Computed values

HSE run on Pt₃Cu₂ in R-3m, rhombohedral finished: volume of the conventional unit cell (hexagonal axes) = 210.7 Å³, number of atoms in the cell = 15
vdW-DF3-opt2 run on CsGeO6I in P312 finished: volume of the conventional unit cell = 152.5 Å³, number of formula units Z = 1
r²SCAN run on NbO(AsO₄) in Pna2₁, orthorhombic finished: volume of the conventional unit cell (Z = 4) = 429.8 Å³
r²SCAN run on BaSi₄O₉ in P-6c2, hexagonal finished: volume of the conventional unit cell (28 atoms) = 344.1 Å³, volume per atom = 12.29 Å³
GGA-PBEsol run on Ni₂AgCu₃ in Pm, monoclinic finished: volume of the conventional unit cell (6 atoms) = 71.73 Å³, volume per atom = 11.95 Å³
HSEsol run on CaRu₂GeAs in I4mm, tetragonal finished: volume of the conventional unit cell (10 atoms) = 173.7 Å³
GGA-PBEsol run on NbSn2 in P6422 finished: volume of the conventional unit cell (Z = 3) = 181.5 Å³, volume per atom = 20.16 Å³
rSCAN run on SrAl2ZrO6 in I-42m finished: volume of the conventional unit cell = 202.8 Å³, number of atoms in the cell = 20
HISS+SOC run on BaMgOPo in P6₃mc, hexagonal finished: volume of the conventional unit cell (Z = 2) = 226.7 Å³
r²SCAN run on Li₈As₂Te in Immm, orthorhombic finished: volume of the conventional unit cell = 363.7 Å³, number of atoms in the cell = 22, volume per atom = 16.53 Å³
PET-OMat-S (machine-learned potential) run on CsYCd₈ in C2/m, monoclinic finished: volume of the conventional unit cell (20 atoms) = 679.2 Å³
EAM (force field) run on FeCo3Ni12 in P4/mmm finished: volume of the conventional unit cell (Z = 1) = 175.8 Å³